r2SCAN+rVV10 run on BiLiS4Sn (P4/nnc), (100) slab finished: surface energy = 0.3 J/m2
HSE06 run on calcium diselenite (CaSe2O5) (Pbca), Cl-for-O substitution, Wyckoff position 8c at (0.1, 0.52, 0.18) finished: transition level above valence band (+1/0) = 2.40 eV, transition level below conduction band (+1/0) = 2.50 eV, transition level above valence band (0/-1) = 2.95 eV, transition level below conduction band (0/-1) = 1.95 eV
r2SCAN shifted to the HSE06 gap run on PtSe (P42/m) finished: calculated onset above band gap = 0.58 eV, onset of direct absorption at 10 per μm = 1.85 eV, direct absorption at 589 nm = 25 per μm, efficiency of an ideal solar cell 0.5 μm thick by direct absorption = 19.6 %
r2SCAN run on Ti6Co3Ni (P21/m) finished: nearest neighbours (Ti–Co) = 2.26 Å, nearest neighbours (Ti–Ni) = 2.33 Å
r2SCAN run on AuPd5 (Cmmm) finished: nearest neighbours (Pd–Pd) = 2.76 Å, nearest neighbours (Pd–Au) = 2.79 Å
r2SCAN+rVV10 run on Fd-3m Ti2C(100) on F-43m NiMnSb(100) finished: work of separation = 3.65 J/m², shortest distance across = 1.86 Å, contact potential = 0.21 eV
r2SCAN run on Cu2Mn3S8Ti (R-3m) finished: field gradient Vzz (Cu) = -1.10 ×10²¹ V/m², field gradient's asymmetry (Cu) = 0.00, quadrupole coupling size (Cu) = 5.87 MHz, highest NQR line (Cu) = 2.94 MHz, field gradient Vzz (Mn) = -1.72 ×10²¹ V/m², field gradient's asymmetry (Mn) = 0.48
optB88-vdW run on Ag7Al5Y (C2), Ge-for-Al substitution (next to 6 Ag and 4 Al), substitution level 1/10 (remark: doubtful: it includes the strain energy of another functional's geometry) finished: substitution energy = 0.6 eV